r2SCAN run on LaMgReO6 (space group P312) finished: formation energy = -2.63 eV atom⁻¹
PET-OMat-S (machine-learned potential) run on MoPt2Cu (space group P4/mmm) finished: formation energy = -0.29 eV atom⁻¹
r2SCAN run on La2RhIr3Si4 (space group P-4m2) finished: formation energy = -1.13 eV atom⁻¹
r2SCANh run on ZnUHf22O24N16 (space group Pm) finished: formation energy = -2.89 eV atom⁻¹